First-principles data

LaSbTe in #129; r2SCAN+rVV10; partial DOS of La 5d states at EF per eV and La atom: 0.051; partial DOS of La 4f states at EF per eV and La atom: 0.035; partial DOS of Sb 5s states at EF per eV and Sb atom: 0.034; partial DOS of Sb 5p states at EF per eV and Sb atom: 0.27; partial DOS of Te 5s states at EF per eV and Te atom: 0.005; partial DOS of Te 5p states at EF per eV and Te atom: 0.26